DFT-r2SCAN gives ScAl<sub>2</sub> (No. 194) a logarithmic mean energy of the phonons that couple of 26.3 meV and a product of λ and the phonons' mean square energy in r2SCAN of 208 meV².